Tl2VBr4F2 (I4/mmm) was studied in r2SCAN+U+rVV10, where its E_hull equals 51 meV/atom, its density equals 5.79 g/cm3 and its energy of formation including the spin-orbit interaction equals -1.468 eV/atom. Within PBEsol, orthorhombic FeNi₂B (Pnma) (+1.5% biaxial strain in the (001) plane, other dimensions held) is found to have a density of states within about 0.4 eV of the Fermi energy of 0.800 states/eV per atom, a spin polarisation near the Fermi level of -48.96 %, a largest on-site spin moment of 2.355 μ_B, an elastic strain energy of 6.553 meV/atom and a mean in-plane normal stress in the tension-positive convention of 7.431 GPa.